{"formula": "Au6Ni5", "sg": "#71", "xc": "PBEsol+DMFT", "Sommerfeld constant [mJ/(mol K²)]": 82.97}
{"formula": "WRu", "sg": "Pmma", "xc": "PBEsol+DMFT", "Sommerfeld constant [mJ/(mol K²)]": 5.040}
{"formula": "SrNiSi", "sg": "#129", "xc": "PBEsol+DMFT", "Sommerfeld constant [mJ/(mol K²)]": 4.647}
{"formula": "FeCo3Al4", "sg": "P4/mmm", "xc": "PBEsol+DMFT", "Sommerfeld constant [mJ/(mol K²)]": 12.144}